Calculated properties

r²SCAN gives In9Zn4La11 [Cmmm, orthorhombic] a field gradient Vzz (Zn) of -1.41 ×10²¹ V/m², a field gradient's asymmetry (Zn) of 0.72, a quadrupole coupling size (Zn) of 4.16 MHz and a highest NQR line (Zn) of 1.15 MHz. PBEsol predicts that Cd5Hg3S8 [P3m1] (P3m1 order with 12% unlike pairs) has a median energy of the optical transitions of 4.158 eV and an energy relative to the P3m1 order with 25% unlike pairs of -0.532 meV/atom. r²SCAN predicts that TlNpMoO6 [P-31c] has a hole mass (in the ab plane) of 9.0 m_e. r²SCAN predicts that La2Se2S [Cmc21, orthorhombic] has a refractive indices for light polarised (along a) of 2.683, a refractive indices for light polarised (along b) of 2.742 and a refractive indices for light polarised (along c) of 2.643. r²SCAN predicts that amorphous Si58Ge33B9 oxide (remark: a learned potential made the glass) has a static dielectric constant of 4.261. HSE06 predicts that Mg3VO4 [Cmmm] has a lattice constant a of 6.006 Å, a lattice constant b of 8.478 Å and a lattice constant c of 2.970 Å. r²SCAN + SOC gives SrK4Br6 [R-3c, rhombohedral] a valence spin splitting of 0.00 meV, a valence spin splitting coefficient α of 0.00 eV Å, a conduction spin splitting of 0.00 meV and a conduction spin splitting coefficient α of 0.00 eV Å. r²SCAN+rVV10 gives C18H48Ge4Si [R3] an energy above hull of 68 meV/atom, a cohesive energy of 3.99 eV/atom and a density of 1.52 g/cm³. r²SCAN gives ZrVIr [Imma] a lattice constant a of 4.990 Å, a lattice constant b of 5.456 Å, a lattice constant c of 7.233 Å, a density of 11.28 g/cm³ and a mean distance to the nearest neighbour of 2.685 Å. r²SCAN+rVV10 predicts that Na3VSe4 [P-43m] has a field gradient's asymmetry (Se) of 0.00. r²SCAN predicts that the (111) surface of TiFe4Sn [F-43m] (ending in 3 Fe over Ti) has a work function of 4.32 eV. r²SCAN predicts that RhLiF5 [C2/c, monoclinic] has a distance to the next valence band of its spin of 0.00 eV. r²SCAN predicts that Nb3AlB8 [P6/mmm] has a density of 5.97 g/cm³, an energy above competing phases of 43 meV/atom, a cohesive energy of 6.61 eV/atom and a states at Fermi level of 0.27 per eV per atom. r²SCAN + SOC gives double perovskite CrSr2SbO6 [I4/m, tetragonal] an orbital moments (spins along c, Cr) of -0.031 μB. HSE06 gives BiCuIrO6 [Pc] a calculated band gap of 1.17 eV. r²SCAN with HSE06 band edges predicts that a calcium atom occupying a lanthanum lattice site in double perovskite MgLa2GeO6 (in the growth that favours it most) has a formation energy with Fermi level at valence band top (charge -1) of 2.63 eV.